Crystal	Space group	Method	Result
orthorhombic GeSiO4	C222_1, No. 20	MACE-MPA-0 (machine-learned potential)	cell volume V 376.2 Å³; number of formula units Z 4
cubic Tl2UZrO6	Fm-3m, No. 225	r2SCAN	cell volume V 603.6 Å³; number of formula units Z 4
monoclinic Ta10MoW	C2/m, No. 12	r2SCAN	cell volume V 422.5 Å³; number of formula units Z 2
rhombohedral CsNa2P	R-3m, No. 166	r2SCAN	cell volume V (hexagonal axes) 389.1 Å³; number of formula units Z 3; volume per atom 32.43 Å³
monoclinic Zr2CoSi2	C2/m, No. 12	r²SCAN+rVV10	cell volume V (20 atoms) 316.0 Å³; volume per atom 15.80 Å³
tetragonal Ti2ZrCN2	I4mm, No. 107	r2SCAN	cell volume V (12 atoms) 128.9 Å³
tetragonal SnGeAs2	I-42d, No. 122	LDA	cell volume V 371.8 Å³; number of formula units Z 4
BeCd3S2Se2	P3m1	PET-OMAD-S (machine-learned potential)	cell volume V (Z = 1) 188.5 Å³
Ta3MoS8	Pm	r²SCAN+rVV10	cell volume V (72 atoms) 1400 Å³; volume per atom 19.45 Å³
monoclinic CoInO4	P2_1/c, No. 14	MACE-MPA-0 (machine-learned potential)	cell volume V (12 atoms) 137.3 Å³
orthorhombic WRuCu2	Amm2, No. 38	rev-vdW-DF2	cell volume V (16 atoms) 212.0 Å³; volume per atom 13.25 Å³
C7H18Br2N4OPdS	P-1	r²SCAN+rVV10	cell volume V 677.3 Å³; number of atoms in the cell 68